Simulation summary

Within r2SCAN, ScPd6In [P4/mmm] is found to have a unit cell volume (8 atoms) of 126.7 Å³.
Sn2GePb5 [Pmm2] was studied in MACE-MPA-0 (machine-learned potential), where its unit cell volume (8 atoms) equals 304.5 Å³.
CdSnSiO5 [C2/c] was studied in r2SCAN+D3(BJ)-ATM, where its unit cell volume (32 atoms) equals 386.9 Å³.
YRhIn2 [Cmcm] was studied in PBEsol, where its unit cell volume (16 atoms) equals 337.4 Å³ and its volume per atom equals 21.09 Å³.
LiBiO2 [P-6m2] was studied in r2SCAN+D3(BJ), where its unit cell volume (4 atoms) equals 61.27 Å³ and its volume per atom equals 15.32 Å³.
Within r2SCAN+rVV10, Cu2BeGeSe4 [I-4] is found to have a unit cell volume (16 atoms) of 320.0 Å³.
Within WC, Pd2Ni2GeSi3 [Pm] is found to have a unit cell volume (8 atoms) of 110.0 Å³.
RbK2NaCl4 [P2/m] was studied in TM, where its unit cell volume (8 atoms) equals 235.3 Å³.
CsCuThTe3 [Cmcm] was studied in r2SCAN, where its unit cell volume (Z = 4) equals 893.8 Å³ and its volume per atom equals 37.24 Å³.
Within rev-vdW-DF2, HfPtS2Te2 [Pm] is found to have a unit cell volume of 144.1 Å³ and a number of atoms in the cell of 6.
LiAlSe2 [Pna21] was studied in r2SCAN, where its unit cell volume (Z = 4) equals 372.6 Å³ and its volume per atom equals 23.29 Å³.
delafossite cuprous aluminate [R-3m] was studied in PBEsol+D3, where its unit cell volume (hexagonal axes, 12 atoms) equals 117.5 Å³.
NaBaHfNbO6 [F-43m] was studied in r2SCAN, where its unit cell volume (40 atoms) equals 537.4 Å³.
Within PBEsol, BaAu2In [R-3m] is found to have a unit cell volume (hexagonal axes) of 321.3 Å³ and a number of atoms in the cell of 12.
Within r2SCAN, NbMoSn2 [P2/c] is found to have a unit cell volume (Z = 8) of 672.3 Å³ and a volume per atom of 21.01 Å³.
Within PBE, α-quartz GeO2 [P3221] is found to have a unit cell volume of 129.4 Å³ and a number of formula units Z of 3.
Within PBE, aluminum nitride [Fm-3m] is found to have a unit cell volume of 67.33 Å³ and a number of formula units Z of 4.
Within r2SCAN, Cs4LiNi3O8 [Amm2] is found to have a unit cell volume (32 atoms) of 704.0 Å³.
CsRb2MnO4 [I-4] was studied in PBEsol, where its unit cell volume equals 365.6 Å³ and its number of formula units Z equals 2.
CsBiSe2 [C2/c] was studied in PBE, where its unit cell volume equals 709.4 Å³ and its number of formula units Z equals 4.
Zr2CO [I41/amd] was studied in r2SCAN, where its unit cell volume (Z = 4) equals 202.1 Å³.
Within PBEsol, silver aluminate [R-3m] is found to have a unit cell volume (hexagonal axes, 12 atoms) of 124.5 Å³.
Within PBEsol, In2CoNiSn2 [R3m] is found to have a unit cell volume (hexagonal axes, 18 atoms) of 343.5 Å³.
Within r2SCAN+rVV10, BaI3Br3 [Fmm2] is found to have a unit cell volume of 2289 Å³, a number of formula units Z of 8 and a volume per atom of 40.88 Å³.
C3N [C2/m] was studied in r2SCAN+rVV10, where its unit cell volume equals 131.0 Å³ and its number of formula units Z equals 4.
Within HISS, PuIn2 [Fd-3m] is found to have a unit cell volume (24 atoms) of 606.6 Å³.
CaY2SnN [P4/mmm] was studied in r2SCAN, where its unit cell volume equals 111.2 Å³ and its number of formula units Z equals 1.
La2YFe3Si6 [C2/m] was studied in SG4, where its unit cell volume (Z = 2) equals 409.7 Å³.
Sb2Te5 [Fdd2] was studied in BLYP, where its unit cell volume equals 2675 Å³ and its number of formula units Z equals 8.
3C-silicon carbide [F-43m] was studied in PBEsol, where its unit cell volume equals 82.58 Å³, its number of formula units Z equals 4 and its volume per atom equals 10.32 Å³.
Within LDA, WMoS2Se2 [P-6m2] is found to have a unit cell volume of 108.9 Å³, a number of atoms in the cell of 6 and a volume per atom of 18.15 Å³.
Within r2SCAN, ZrFe4Ga8 [I4/mmm] is found to have a unit cell volume of 372.3 Å³, a number of atoms in the cell of 26 and a volume per atom of 14.32 Å³.